Computed values

Y2TeS (R3m) was studied in r2SCAN meta-GGA (remark: doubtful: the average over energy may be far from the value at the Fermi level itself, and can even change the other way), where its density of states within about 0.2 eV of the Fermi level equals 0.175 states/eV per atom.

Ta3W4Ru (Pmm2) was studied in OFR2, where its density of states within about 0.2 eV of the Fermi level equals 0.715 states/eV per atom.

Within DFT (PBEsol), a (10-11) film of LaCu2P2 (about 12 Å thick (on the ordered crystal's own axes), with Zr for the outermost La) is found to have a density of states within about 0.2 eV of the Fermi level of 0.449 states/eV per atom.

Ti3NiS6 (R-3) (-3% uniaxial strain along [1-100]) was studied in DFT (PBEsol), where its density of states within about 0.2 eV of the Fermi level equals 0.360 states/eV per atom, its energy relative to the unstrained cell equals 7.909 meV/atom and its uniaxial stress, positive in tension equals -5.130 GPa.

MoIr3Mn2 (C2/m) was studied in DFT (PBEsol) (remark: not the ground state), where its density of states within about 0.2 eV of the Fermi level equals 1.159 states/eV per atom, its spin polarisation near the Fermi level equals 0.10 %, its shear modulus (Hill average) equals 155.5 GPa, its Young's modulus (Hill average) equals 383.6 GPa, its largest spin moment on one atom equals 1.430 μB and its Poisson's ratio (Hill average) equals 0.234.

Within DFT (PBEsol), InNiSb (F-43m) is found to have a density of states within about 0.2 eV of the Fermi level of 0.368 states/eV per atom, a mean Fermi velocity of 7.498 10⁵ m/s, a shear modulus (Hill average) of 37.54 GPa, a Young's modulus (Hill average) of 99.67 GPa, an elastic constant C11 of 158.2 GPa and an elastic constant C12 of 65.40 GPa.

Within GW (G0W0 from PBE), α-Ta2C (P-3m1) (remark: doubtful: the k-mesh, or the interpolation on it, may be too coarse) is found to have a density of states within about 0.2 eV of the Fermi level of 0.236 states/eV per atom.

Within HSE06 hybrid DFT, TaIr2In (Fm-3m) is found to have a density of states within about 0.2 eV of the Fermi level of 0.857 states/eV per atom and a mean Fermi velocity of 3.277 10⁵ m/s.

Within DFT-LDA, a ScZrIn(100) slab (I4mm) (6.6 Å film) is found to have a density of states within about 0.2 eV of the Fermi level of 1.471 states/eV per atom.

Within vdW-DF-cx, WAu5 (R32) (remark: doubtful: the cells may be in different spin or electronic states, so their differences needn't come from the stated change) is found to have a density of states within about 0.2 eV of the Fermi level of 0.899 states/eV per atom.

niobium digermanide (Fddd) was studied in HSEsol+SOC, where its density of states within about 0.2 eV of the Fermi level equals 0.265 states/eV per atom.

A sheet of FeTa2S6 (C2/m) (1 layer) was studied in r2SCAN meta-GGA, where its density of states within about 0.2 eV of the Fermi level equals 0.158 states/eV per atom, its spin polarisation near the Fermi level equals -13.96 % and its largest spin moment on one atom equals 2.498 μB.

Within optB88-vdW, rocksalt indium monoselenide (+1.5% biaxial strain in the (001) plane) is found to have a density of states within about 0.2 eV of the Fermi level of 0.518 states/eV per atom and a mean Fermi velocity of 7.852 10⁵ m/s.

Within HSE06 hybrid DFT, TiTaW6 (Amm2) is found to have a density of states within about 0.2 eV of the Fermi level of 0.513 states/eV per atom.

A sheet of 1T-palladium diselenide (3 layers) was studied in rVV10, where its density of states within about 0.2 eV of the Fermi level equals 0.461 states/eV per atom.

MgPtPd2 (P4/mmm) was studied in DFT-LDA, where its density of states within about 0.2 eV of the Fermi level equals 0.944 states/eV per atom.

Within DFT (PBEsol), MoPt3Cu2 (P4/mmm) is found to have a density of states within about 0.2 eV of the Fermi level of 0.592 states/eV per atom.

Zr2MnZn (P4/mmm) (at 2.5 GPa) was studied in r2SCAN meta-GGA, where its density of states within about 0.2 eV of the Fermi level equals 0.751 states/eV per atom and its mean Fermi velocity equals 3.364 10⁵ m/s.

Zr2P2O (C2/m) (-3% biaxial strain in the (100) plane) was studied in DFT (PBEsol), where its density of states within about 0.2 eV of the Fermi level equals 0.182 states/eV per atom, its energy relative to the unstrained cell equals 25.49 meV/atom and its mean in-plane stress, positive in tension equals -7.892 GPa.

Within SG4, ScZrP2 (R-3m) (+2.4% uniaxial strain along [0001], other dimensions held) is found to have a density of states within about 0.2 eV of the Fermi level of 0.384 states/eV per atom, a mean Fermi velocity of 6.215 10⁵ m/s, an energy relative to the unstrained cell of 5.837 meV/atom and a uniaxial stress, positive in tension of 4.418 GPa.

AgCu (P4/mmm) (-0.75% uniaxial strain along [110]) was studied in r²SCAN+D3(BJ), where its density of states within about 0.2 eV of the Fermi level equals 0.279 states/eV per atom and its mean Fermi velocity equals 10.43 10⁵ m/s.

Within DFT-LDA, Zr4IrZn3 (Pmmm) is found to have a density of states within about 0.2 eV of the Fermi level of 0.634 states/eV per atom.

A (110) film of Sr2PdAg (about 13 Å thick, with Au for the outermost Ag) was studied in DFT-LDA (remark: doubtful), where its density of states within about 0.2 eV of the Fermi level equals 0.516 states/eV per atom.

Within r2SCAN meta-GGA, PdAuAgGa (I-4m2) is found to have a density of states within about 0.2 eV of the Fermi level of 0.388 states/eV per atom and a mean Fermi velocity of 8.321 10⁵ m/s.